DFT results

MoTiW2Te8 in P3m1, trigonal
functional: r2SCAN+rVV10
unit cell volume (Z = 1): 316.2 Å³

IrFe3 in Fm-3m, cubic
functional: r2SCAN meta-GGA
conventional cell volume (16 atoms): 203.0 Å³

AlGaAs2 in Cm, monoclinic
functional: r2SCAN meta-GGA
unit cell volume: 365.2 Å³
number of formula units Z: 4

GeSi3O8 in Pmmm
functional: rigid-ion Morse (force field)
conventional cell volume (12 atoms): 103.4 Å³

SnScBiO5 in P21/m, monoclinic
functional: r2SCAN+rVV10
unit cell volume (Z = 4): 408.3 Å³
volume per atom: 12.76 Å³

Ta2Ti4CN2 in C2
functional: r2SCAN+SOC
volume of the conventional unit cell (Z = 2): 229.6 Å³
volume per atom: 12.75 Å³

Sc6Ru3Au2 in Immm
functional: HSE06 hybrid DFT
volume of the unit cell (22 atoms): 405.0 Å³
volume per atom: 18.41 Å³

Rb6SeI in Amm2, orthorhombic
functional: r2SCAN meta-GGA
unit-cell volume: 960.5 Å³
number of atoms in the cell: 16

Fe5Ni2 in I4/mmm
functional: r2SCAN meta-GGA
cell volume: 160.4 Å³
number of atoms in the cell: 14

CoN in F-43m, cubic
functional: DFT-LDA
unit cell volume (8 atoms): 72.74 Å³

Rb2BaMgCl6 in P21/c
functional: r2SCAN+rVV10
conventional cell volume (Z = 2): 607.4 Å³

Sc4AsSe4 in I4/m, tetragonal
functional: MACE-MPA-0 (machine-learned potential)
volume of the conventional unit cell: 404.4 Å³
number of atoms in the cell: 18

ZrMgSb in Pnma, orthorhombic
functional: r2SCAN meta-GGA
unit cell volume (Z = 4): 284.0 Å³

Ga2La4O in I4/mmm, tetragonal
functional: r2SCAN meta-GGA
unit cell volume (Z = 2): 389.5 Å³

Li2CN2 in I4/mmm, tetragonal
functional: rSCAN
conventional cell volume: 117.3 Å³
number of formula units Z: 2

ordered Sn0.5Si0.5O2 in I41/a, tetragonal
functional: DFT (PBE)
unit cell volume: 243.3 Å³
number of atoms in the cell: 24